Simulation summary

We ran r2SCAN on ZrTa₂Fe₃ (space group No. 123) and found that its cell volume (Z = 1) is 89.77 Å³.
When K₄InBr₅ (space group No. 87) is calculated with PBEsol, the cell volume is 701.2 Å³ and the number of formula units Z is 2.